{"formula": "orthorhombic perovskite potassium niobate", "case": "mobile electrons", "xc": "r2SCAN + SOC", "highest power factor over relaxation time (300 K) [×10¹⁰ W/(m K² s)]": 12, "highest power factor over relaxation time (600 K) [×10¹⁰ W/(m K² s)]": 37, "highest power factor over relaxation time (900 K) [×10¹⁰ W/(m K² s)]": 67}
{"formula": "Mg2PtZn6", "sg": "P-3m1", "xc": "r2SCAN", "reflectance (450 nm) [%]": 69, "reflectance (550 nm) [%]": 70, "reflectance (633 nm) [%]": 75, "reflectance (650 nm) [%]": 76}
{"formula": "trigonal SrCu2GeS4", "sg": "P3221", "xc": "HSEsol", "calculated smallest direct gap [eV]": 2.500}
{"formula": "Fm-3m Co2MnGe(110) on Pm-3m BaZrO3(110)", "xc": "r2SCAN+rVV10", "shortest distance across [Å]": 1.89, "interface dipole [eV]": 1.40}
{"formula": "(10-11)-oriented rhombohedral Sc2TeSe surface", "sg": "R3m", "case": "top layer Sc, then Se", "xc": "r2SCAN", "work function [eV]": 3.1}
{"formula": "orthorhombic MnFe3B4", "sg": "Pmm2", "xc": "LDA", "calculated band gap [eV]": 0.0}
{"formula": "tetragonal Pt2Si(100) on top of tetragonal Cu2CdGeTe4(001)", "xc": "r2SCAN+rVV10", "remark": "this method failed a lab check: work of separation", "work of separation [J/m²]": 1.13}
{"formula": "monoclinic KCoAlCl6", "sg": "C2", "xc": "r2SCAN+U+rVV10", "band centre from the valence band top (filled shells, Cl 3p) [eV]": -1.95}
{"formula": "V3OI7", "sg": "P3m1", "xc": "r2SCAN+U+rVV10", "energy of formation [eV per atom]": -0.8}
{"formula": "CsZn4As3", "sg": "P4/mmm", "case": "at 300 K", "xc": "r2SCAN", "lattice thermal conductivity (a) [W/(m K)]": 2.0, "lattice thermal conductivity (b) [W/(m K)]": 2.0, "lattice thermal conductivity (c) [W/(m K)]": 0.62}
{"formula": "trigonal Cs3Cl2Br", "sg": "P-3m1", "case": "S substitutional on Br (S_Br), 1 in every 4 substituted", "xc": "DD-RSH-CAM", "calculated gap between filled and empty levels [eV]": 4.164, "net spin moment of the cell [μB]": 1, "largest spin moment on one atom [μB]": 0.526}
{"formula": "rhombohedral Pb2SeBr2", "sg": "R-3m", "xc": "r2SCAN+rVV10", "nearest neighbours (Pb–Br) [Å]": 3.03, "nearest neighbours (Pb–Se) [Å]": 3.08}
{"formula": "orthorhombic CsBePO4 (cesium beryllium phosphate)", "sg": "Pnma", "xc": "r2SCAN", "elastic constant (C11) [GPa]": 69.2, "elastic constant (C12) [GPa]": 35.2, "elastic constant (C13) [GPa]": 53.6, "elastic constant (C22) [GPa]": 192, "elastic constant (C23) [GPa]": 73.3, "elastic constant (C33) [GPa]": 184}
{"formula": "Bi2Po2Te", "sg": "Pnma", "case": "(100) surface", "xc": "r2SCAN+rVV10", "surface ionization energy [eV]": 4.7}
{"formula": "Ag10Si4O13", "sg": "P-1", "case": "interstitial H", "xc": "r2SCAN with HSE06 band edges", "transition level above valence band (+1/0) [eV]": 1.58, "transition level below conduction band (+1/0) [eV]": 0.05}
{"formula": "PtSi on Si(111)", "xc": "r2SCAN with HSE06 band edges", "remark": "this method failed its lab check", "electron barrier [eV]": 0.65, "hole barrier [eV]": 0.47, "expt.": "PtSi on Si: Schottky barrier for electrons 0.85 eV ((100) face, n-type, I-V), Schottky barrier for holes 0.25 eV ((001) face, p-type, laterally homogeneous contact, from I/V barrier versus ideality factor)"}